Calculated properties

compound, symmetry, theory, result
BiCu2VO6, P-1, r²SCAN, elastic constant (C11) 170 GPa; elastic constant (C12) 74.4 GPa; elastic constant (C13) 67.3 GPa; elastic constant (C22) 132 GPa; elastic constant (C23) 78.7 GPa; elastic constant (C33) 163 GPa
CaTi₂N₃, Immm, r²SCAN, elastic constant (C44) 137 GPa; elastic constant (C55) 44.5 GPa; elastic constant (C66) 140 GPa
Cu₂HfTe₂S, C2/m, r²SCAN, elastic constant (C46) 1.6 GPa
Y₄Se₃S₂, C2/m, r2SCAN+rVV10, elastic constant (C44) 35.7 GPa; elastic constant (C55) 30.2 GPa; elastic constant (C66) 59.0 GPa; elastic constant (C15) -2.1 GPa; elastic constant (C25) -9.0 GPa; elastic constant (C35) 21.4 GPa